{"formula": "VGe2", "sg": "P6222", "xc": "r²SCAN", "volume of the conventional unit cell [Å³]": 130.0, "number of formula units Z": 3}
{"formula": "NaCu2Mo2Cl9", "sg": "P-6", "xc": "r²SCAN", "volume of the unit cell [Å³]": 331.4, "number of atoms in the cell": 14, "volume per atom [Å³]": 23.67}
{"formula": "GaCdZn2Rh8Sc4", "sg": "I4/mmm", "xc": "PET-OMat-S (machine-learned potential)", "cell volume (32 atoms) [Å³]": 499.0, "volume per atom [Å³]": 15.59}
{"formula": "WZr8Sc3N12", "sg": "C2/m", "xc": "r²SCAN", "volume of the conventional unit cell (Z = 2) [Å³]": 560.6}
{"formula": "GaZr2", "sg": "I4/mmm", "xc": "GGA-PBEsol", "cell volume [Å³]": 115.9, "number of formula units Z": 2}
{"formula": "PbHg3F8", "sg": "Pm-3m", "xc": "r²SCAN", "cell volume (Z = 1) [Å³]": 178.6}
{"formula": "LaBrI2", "sg": "P21/m", "xc": "r²SCAN", "cell volume [Å³]": 299.0, "number of atoms in the cell": 8, "volume per atom [Å³]": 37.37}
{"formula": "Cd4Mg3S5Se2", "sg": "R3m", "xc": "GGA-PBEsol", "unit cell volume (hexagonal axes, Z = 3) [Å³]": 1040, "volume per atom [Å³]": 24.76}